Computed values

We ran r2SCAN meta-GGA on Li2SnGeSe2S2 (Cm) and found that its unit-cell volume is 371.3 Å³, its number of formula units Z is 2 and its volume per atom is 23.21 Å³.
When K4NiO4 (P42/nmc) is calculated with r2SCAN meta-GGA, the unit-cell volume (18 atoms) is 316.8 Å³.
When TiRh2Al3 (P4/mmm) is calculated with HSEsol, the unit-cell volume is 82.88 Å³ and the number of atoms in the cell is 6.
When LaTiN2 (R-3m) is calculated with AM05, the unit-cell volume (hexagonal axes) is 151.4 Å³ and the number of formula units Z is 3.
We ran r2SCAN meta-GGA on Zr8C4O (P-4m2) and found that its unit-cell volume (Z = 1) is 206.0 Å³ and its volume per atom is 15.85 Å³.
We ran r2SCAN+rVV10 on Ba2ZnSb2 (Ibam) and found that its unit-cell volume is 711.2 Å³, its number of atoms in the cell is 20 and its volume per atom is 35.56 Å³.
We ran r2SCAN+rVV10 on MgMnS3 (Fddd) and found that its unit-cell volume (Z = 16) is 1486 Å³.
When Li4CaN3H3 (Imm2) is calculated with r2SCAN meta-GGA, the unit-cell volume (Z = 2) is 209.9 Å³.
We ran DFT (PBE) on Rb3AgBr4 (Pm-3m) and found that its unit-cell volume is 308.3 Å³ and its number of atoms in the cell is 8.
We ran r2SCAN+rVV10 on Sc6Pt5 (Immm) and found that its unit-cell volume (Z = 2) is 409.6 Å³.
When Ag5Zn3 (Cmmm) is calculated with r2SCAN meta-GGA, the unit-cell volume is 256.2 Å³, the number of formula units Z is 2 and the volume per atom is 16.01 Å³.
When Na2AuP (Cmcm) is calculated with r2SCAN meta-GGA, the unit-cell volume (Z = 4) is 341.1 Å³.